Simulation summary

crystal & space group & method & result \\
\hline
ordered HfAl$_{0.5}$Ga$_{2.5}$ & Cmmm & BEEF-vdW & unit cell volume 276.7 Å³; number of atoms in the cell 16; volume per atom 17.30 Å³ \\
Pb2SnS3 & Imm2 & DFT-LDA & conventional cell volume 288.8 Å³; number of atoms in the cell 12 \\
keatite (SiO$_2$) & - & GGA-PBEsol & unit cell volume (Z = 12) 513.2 Å³; volume per atom 14.26 Å³ \\
Al$_4$PtIr$_3$ & P4/mmm & PET-MAD-S 1.6 (machine-learned potential) & volume of the unit cell 110.2 Å³; number of atoms in the cell 8 \\